Ca2CuZn5 (space group Cmcm) by r2SCAN → Ca 3d partial density of states at the Fermi level per eV per Ca atom 0.61, Cu 3d partial density of states at the Fermi level per eV per Cu atom 0.067, Zn 3d partial density of states at the Fermi level per eV per Zn atom 0.006
orthorhombic La<sub>3</sub>Ru (space group Cmcm) by r2SCAN → La 5d partial density of states at the Fermi level per eV per La atom 1.09, La 4f partial density of states at the Fermi level per eV per La atom 0.12, Ru 4d partial density of states at the Fermi level per eV per Ru atom 0.52